Computed values

Q: What does GGA-PBEsol give for CdCoO2 in P-4m2 (remark: not the ground state)?
A: The net moment is 3.05 μB/formula unit.

Q: What does GGA-PBE give for TaMnMoP3 in R3 (remark: another spin order may be lower)?
A: The net moment is 0.75 μB/formula unit.

Task: estimate the TPSS result for TaFe4Hg in F-43m (remark: another spin order may be lower).
Answer: net moment 6.93 μB/formula unit

Task: estimate the r2SCAN meta-GGA result for CdNiC2O6 in R-3 (remark: another spin order may be lower).
Answer: net moment 2.0 μB/formula unit

Q: What does r2SCAN+rVV10 give for Bi24NbSb7S48 in P1 (remark: the magnetic order is undecided)?
A: The net moment is 2.00 μB/formula unit.

Task: estimate the r2SCAN meta-GGA result for CuPbF6 in R-3 (remark: another spin order may be lower).
Answer: net moment 1.00 μB/formula unit

Q: What does r2SCAN meta-GGA give for Mg3Co4GaSnGe3 in P4/nmm?
A: The net moment is 0.00 μB/formula unit.

Q: What does r2SCAN meta-GGA give for Li5Ca3Ag2 in P4/mbm?
A: The net moment is 0.00 μB/formula unit.

Q: What does r2SCANh give for CuBS2 in C222?
A: The net moment is 0.00 μB/formula unit.

Task: estimate the r2SCAN meta-GGA result for Lu2MoO6 in I4_1/acd.
Answer: net moment 0.00 μB/formula unit

Task: estimate the r2SCAN+rVV10 result for LaOF in P4/nmm.
Answer: net moment 0.00 μB/formula unit

Task: estimate the GGA-PBEsol result for Mn3NiTi2O8 in R-3m (remark: not the ground state).
Answer: net moment 16.54 μB/formula unit